Simulation summary

Crystal & Space group & Method & Free-carrier plasma frequency [eV] & Root-mean-square Fermi velocity [×10⁵ m/s] & Bulk resistivity × electron mean free path [×10⁻¹⁶ Ω m²] & Minimum unscreened plasma frequency [eV] & Largest intraband plasma frequency [eV] & ρλ along the most favorable axis [×10⁻¹⁶ Ω m²] \\
\hline
Fe$_{12}$Hf$_{2}$P$_{7}$ & P$\bar{6}$, #174 & r²SCAN & 1.18 & 1.47 & 67.4 & 0.59 & 1.87 & 28.3 \\
Sc5Mg2Fe2 & Cmce & r²SCAN & 2.38 & 2.64 & 24.7 & 2.26 & 2.60 & 21.9 \\